Simulation summary

Compound & Symmetry & Functional & Saturation magnetic polarisation J$_{s}$ [T] \\
\hline
VRb$_{2}$I$_{2}$Cl$_{4}$ & I4/mmm, No. 139 & r2SCAN+U+rVV10 & 0.042 \\